Computed values

ordered Cs0.5Rb0.5I (P4/mmm) / r²SCAN+rVV10 / electron density-of-states effective mass: 0.29 m₀ / conduction band effective density of states Nc at 300 K: 4e+18 cm⁻³ / energy offset of the second conduction band from the first: 0.17 eV / hole mass: 1.0 m₀ / valence band DOS mass: 3.0 m₀ / valence-band effective DOS at 300 K: 1.3e+20 cm⁻³
Mg2CdZnO4 (I-42m) / r2SCAN meta-GGA / electron density-of-states effective mass: 0.28 m₀ / conduction band effective density of states Nc at 300 K: 3.7e+18 cm⁻³ / energy offset of the second conduction band from the first: 4.27 eV / hole mass: 2.4 m₀ / valence band DOS mass: 4.2 m₀ / valence-band effective DOS at 300 K: 2.1e+20 cm⁻³
C32H32N6O2 (P-1) / r²SCAN+rVV10 / electron density-of-states effective mass: 10 m₀ / conduction band effective density of states Nc at 300 K: 8.5e+20 cm⁻³ / energy offset of the second conduction band from the first: 0.00 eV / valence band DOS mass: 14 m₀ / valence-band effective DOS at 300 K: 1.4e+21 cm⁻³ / energy spacing of the two uppermost valence bands: 0.57 eV
CsRb2V3F12 (cesium rubidium vanadium fluoride) (P-1) / r²SCAN+U / electron density-of-states effective mass: 20 m₀ / conduction band effective density of states Nc at 300 K: 2.3e+21 cm⁻³ / energy offset of the next same-spin conduction band: 0.00 eV / ΔE from CBM to opposite-spin CBM: 1.23 eV / valence band DOS mass: 16 m₀ / valence-band effective DOS at 300 K: 1.6e+21 cm⁻³
CsCeCo2Cl8 (cesium cerium cobalt chloride) (R-3) / r²SCAN+U+rVV10 / electron density-of-states effective mass: 28 m₀ / conduction band effective density of states Nc at 300 K: 3.7e+21 cm⁻³ / energy offset of the next same-spin conduction band: 0.00 eV / ΔE from CBM to opposite-spin CBM: 0.44 eV / valence band DOS mass: 23 m₀ / valence-band effective DOS at 300 K: 2.8e+21 cm⁻³
Ag5PS4Cl2 (Amm2) / r2SCAN meta-GGA / electron density-of-states effective mass: 0.27 m₀ / conduction band effective density of states Nc at 300 K: 3.4e+18 cm⁻³ / energy offset of the second conduction band from the first: 1.34 eV / hole mass: 1.4 m₀ / valence band DOS mass: 3.4 m₀ / valence-band effective DOS at 300 K: 1.6e+20 cm⁻³
CePO4 (P21/c) / r²SCAN+U / electron density-of-states effective mass: 11 m₀ / conduction band effective density of states Nc at 300 K: 8.7e+20 cm⁻³ / energy offset of the next same-spin conduction band: 0.00 eV / ΔE from CBM to opposite-spin CBM: 0.87 eV / valence band DOS mass: 38 m₀ / valence-band effective DOS at 300 K: 5.8e+21 cm⁻³
Ba2YCu5S6 (barium yttrium copper sulfide) (C2/m) / r2SCAN meta-GGA / electron density-of-states effective mass: 1.5 m₀ / conduction band effective density of states Nc at 300 K: 4.5e+19 cm⁻³ / energy offset of the second conduction band from the first: 0.54 eV / hole mass: 1.0 m₀ / valence band DOS mass: 1.2 m₀ / valence-band effective DOS at 300 K: 3.5e+19 cm⁻³